Calculated properties

| compound | space group | case | functional | result |
|---|---|---|---|---|
| BaZr0.905Ti0.095O3 | Pm-3m | randomly substituted solid solution | HSE06 | theoretical band gap with spin-orbit coupling 4.36 eV; theoretical least direct gap 4.64 eV; theoretical gap bowing 2.03 eV |
| Ni15Zn4Sb | P4/mmm | - | r2SCAN | theoretical band gap with spin-orbit coupling 0.00 eV |